DFT results

Q: What does MPB, on r2SCAN give for ZnBa2As2 (Ibam) (gap: own) (remark: the shortest wavelength that was tried)?
A: The shortest wavelength at which a waveguide's dispersion is anomalous is 1444 nm.